{"compound": "NbSe4", "space_group": "No. 49", "method": "r²SCAN", "net magnetic moment μ [Bohr magnetons per atom]": 0.00}
{"compound": "NiMn2TiO6", "space_group": "No. 146", "method": "r²SCAN+rVV10", "net magnetic moment μ [Bohr magnetons per atom]": 0.00}
{"compound": "potassium metavanadate (KVO3)", "space_group": "No. 62", "method": "r²SCAN", "net magnetic moment μ [Bohr magnetons per atom]": 0.00}
{"compound": "KLi3Se2", "space_group": "C2/m", "method": "PBEsol", "net magnetic moment μ [Bohr magnetons per atom]": 0.00}